Calculated properties

Formula; Symmetry; Case; Functional; Remark; Defect formation energy [eV]
rhombohedral Zn3Cd4S5Te2; R3m; neutral Te antisite on the Zn site (Te(Zn)) (site 2 of 3), 42-atom supercell, referenced to the pure elements; PET-OMAD-S (machine-learned potential); -; 2.6
tetragonal AuCo2Zr2; P4/mbm; neutral Co antisite on the Zr site (Co(Zr)), 30-atom supercell, referenced to the pure elements; MACE-MPA-0 (machine-learned potential); -; 2.2
orthorhombic Pt5Ti3; Ibam; neutral Ti monovacancy (V(Ti)), Wyckoff 4a, (x, y, z) = (0, 0, 0.25), Ti-rich chemical potentials; r2SCAN meta-GGA; -; 3.1
tetragonal Zn2Rh4TiMg; P4/mmm; neutral Zn monovacancy (V(Zn)) (site 2 of 2), 32-atom supercell, referenced to the pure elements; HSE06 hybrid DFT; doubtful: it includes the strain energy of another functional's geometry; 3.4
orthorhombic Zn2MgO3; Cmc21; neutral Zn monovacancy (V(Zn)), at the Zn-rich extreme; r2SCAN+rVV10; -; 6.7
tetragonal ordered Mg0.5Zn1.5LaAl2; P-4m2; neutral Zn self-interstitial (Zn(i)), 30-atom supercell, referenced to the pure elements; optPBE-vdW; doubtful: it includes the strain energy of another functional's geometry; 1.7
hexagonal MoTa2N3; P-6m2; neutral N monovacancy (V(N)) (next to 6 Ta), 24-atom supercell, referenced to the pure elements; HSE06 hybrid DFT; doubtful: it includes the strain energy of another functional's geometry; 4.4
CaAg11Zn; C2/m; neutral Ca vacancy, Ca-rich; r2SCAN meta-GGA; -; 2.8
monoclinic NiTi5Zr2Si8; Pm; neutral Si monovacancy (V(Si)) (site 3 of 8), 32-atom supercell, referenced to the pure elements; r2SCAN meta-GGA; -; 1.6
hexagonal Be3ZnRbF9; P-6c2; neutral Rb monovacancy (V(Rb)), at the Rb-rich extreme; r2SCAN meta-GGA; -; 7.4